Computed values

| crystal | space group | functional | result |
|---|---|---|---|
| C<sub>6</sub>H<sub>21</sub>Cl<sub>3</sub>N<sub>2</sub> | #4 | r2SCAN + SOC | energy separation of the spin-split valence bands 13 meV; linear spin-splitting coefficient for holes 0.06 eV Å; spin splitting Δ<sub>CB</sub> 0.00 meV |
| Cs1 K1 S2 Se1 Sn1 | #12 | r2SCAN + SOC | energy separation of the spin-split valence bands 0.00 meV; linear spin-splitting coefficient for holes 0.00 eV Å; spin splitting Δ<sub>CB</sub> 0.00 meV; coefficient α of the linear-in-k spin splitting in the conduction band 0.00 eV Å |
| Ca2 N3 Nb1 | #15 | r2SCAN + SOC | energy separation of the spin-split valence bands 0.00 meV; linear spin-splitting coefficient for holes 0.00 eV Å; spin splitting Δ<sub>CB</sub> 0.00 meV; coefficient α of the linear-in-k spin splitting in the conduction band 0.00 eV Å |
| Rb1 S4 Tl1 Y2 | #187 | r2SCAN + SOC | energy separation of the spin-split valence bands 0.00 meV; spin splitting Δ<sub>CB</sub> 600 meV |
| magnesium sulphite | #62 | r2SCAN + SOC | energy separation of the spin-split valence bands 0.00 meV; linear spin-splitting coefficient for holes 0.00 eV Å; spin splitting Δ<sub>CB</sub> 0.00 meV; coefficient α of the linear-in-k spin splitting in the conduction band 0.00 eV Å |
| F5 Fr1 Pd1 Rb2 | #127 | r2SCAN + SOC | energy separation of the spin-split valence bands 0.00 meV; linear spin-splitting coefficient for holes 0.00 eV Å; spin splitting Δ<sub>CB</sub> 0.00 meV; coefficient α of the linear-in-k spin splitting in the conduction band 0.00 eV Å |
| F7 P1 Sn1 | #1 | r2SCAN + SOC | energy separation of the spin-split valence bands 0.00 meV; spin splitting Δ<sub>CB</sub> 0.00 meV; coefficient α of the linear-in-k spin splitting in the conduction band 0.07 eV Å |
| B2 Ba1 Hg2 O6 | #2 | r2SCAN + SOC | energy separation of the spin-split valence bands 0.00 meV; linear spin-splitting coefficient for holes 0.00 eV Å; spin splitting Δ<sub>CB</sub> 0.00 meV; coefficient α of the linear-in-k spin splitting in the conduction band 0.00 eV Å |
| Ag1 Br6 Na2 Y1 | #146 | r2SCAN + SOC | energy separation of the spin-split valence bands 83 meV; linear spin-splitting coefficient for holes 0.50 eV Å; spin splitting Δ<sub>CB</sub> 0.00 meV |
| C<sub>18</sub>H<sub>36</sub>N<sub>8</sub>O<sub>8</sub>S<sub>2</sub> | #2 | r2SCAN + SOC | energy separation of the spin-split valence bands 0.00 meV; linear spin-splitting coefficient for holes 0.00 eV Å; spin splitting Δ<sub>CB</sub> 0.00 meV; coefficient α of the linear-in-k spin splitting in the conduction band 0.00 eV Å |
| YAg2F5 | Pnma | r2SCAN + SOC | energy separation of the spin-split valence bands 0.00 meV; linear spin-splitting coefficient for holes 0.00 eV Å; spin splitting Δ<sub>CB</sub> 0.00 meV; coefficient α of the linear-in-k spin splitting in the conduction band 0.00 eV Å |
| Bi4 Se7 Si1 | #164 | r2SCAN + SOC | energy separation of the spin-split valence bands 0.00 meV; linear spin-splitting coefficient for holes 0.00 eV Å; spin splitting Δ<sub>CB</sub> 0.00 meV; coefficient α of the linear-in-k spin splitting in the conduction band 0.00 eV Å |
| Br1 Sr1 Te1 Tl1 | #160 | r2SCAN + SOC | energy separation of the spin-split valence bands 65 meV; linear spin-splitting coefficient for holes 0.66 eV Å; spin splitting Δ<sub>CB</sub> 0.00 meV; coefficient α of the linear-in-k spin splitting in the conduction band 0.17 eV Å |
| Br1 Cl1 H1 Y1 | #160 | r2SCAN + SOC | energy separation of the spin-split valence bands 78 meV; linear spin-splitting coefficient for holes 0.45 eV Å; spin splitting Δ<sub>CB</sub> 12 meV |
| Zn(H<sub>2</sub>PO<sub>4</sub>)<sub>2</sub>·2H<sub>2</sub>O | #14 | r2SCAN + SOC | energy separation of the spin-split valence bands 0.00 meV; linear spin-splitting coefficient for holes 0.00 eV Å; spin splitting Δ<sub>CB</sub> 0.00 meV; coefficient α of the linear-in-k spin splitting in the conduction band 0.00 eV Å |
| I2 Li1 O8 V1 | #14 | r2SCAN + SOC | energy separation of the spin-split valence bands 0.00 meV; linear spin-splitting coefficient for holes 0.00 eV Å; spin splitting Δ<sub>CB</sub> 0.00 meV; coefficient α of the linear-in-k spin splitting in the conduction band 0.00 eV Å |
| Br2 Ca2 Hg1 O2 | #12 | r2SCAN + SOC | energy separation of the spin-split valence bands 0.00 meV; linear spin-splitting coefficient for holes 0.00 eV Å; spin splitting Δ<sub>CB</sub> 0.00 meV; coefficient α of the linear-in-k spin splitting in the conduction band 0.00 eV Å |
| C<sub>9</sub>H<sub>5</sub>Cl<sub>2</sub>NO | #13 | r2SCAN + SOC | energy separation of the spin-split valence bands 0.00 meV; linear spin-splitting coefficient for holes 0.00 eV Å; spin splitting Δ<sub>CB</sub> 0.00 meV; coefficient α of the linear-in-k spin splitting in the conduction band 0.00 eV Å |